Computed values

Crystal  Space group  Theory  Result
LiAlI4  I-4  r2SCAN meta-GGA  unit-cell volume 496.2 Å³; number of formula units Z 2
PtPdSi₄ (platinum palladium silicide)  #123  r2SCAN meta-GGA  volume of the unit cell 95.79 Å³; number of formula units Z 1